According to DFT (PBE), O2 S1 Sm1 Ti1 (space group P4/mmm) (remark: another spin order may be lower) has a magnetic moment of 5.75 μB per formula unit.
At the r2SCAN+rVV10 level, N5 Na1 (space group C2/c) shows a magnetic moment of 0.00 μB per formula unit.
At the hybrid DFT (HSE06) level, Cs2 Li2 S1 Se1 (space group C2/m) shows a magnetic moment of 0.00 μB per formula unit.
According to r2SCAN+U, Al1 In1 Ni2 O5 (space group C2) has a magnetic moment of 0.00 μB per formula unit.
According to DFT (r2SCAN), Cd1 H3 In2 P3 Se1 (space group Cmc2_1) has a magnetic moment of 0.00 μB per formula unit.
At the DFT-LDA level, Co5 Ir1 (space group P-62m) shows a magnetic moment of 6.56 μB per formula unit.
According to hybrid DFT (HSE06), Ca3 Ga3 Ge2 Mn1 (space group P-62m) (remark: other calculations of this phase find no net moment) has a magnetic moment of 3.88 μB per formula unit.
At the r2SCAN+U level, Co1 F4 Mn1 (space group Pm) shows a magnetic moment of 0.67 μB per formula unit.
At the DFT (r2SCAN) level, Eu2 N2 Zn1 (space group I4/mmm) shows a magnetic moment of 13.93 μB per formula unit.
At the r2SCAN+rVV10 level, Bi1 La1 Ni1 (space group P6_3/mmc) shows a magnetic moment of 0.00 μB per formula unit.
According to r2SCAN+U, double perovskite Ba2InUO6 has a magnetic moment of 0.00 μB per formula unit.
At the B3LYP level, Al18 Au18 Pt1 S35 (space group P3m1) shows a magnetic moment of 0.00 μB per formula unit.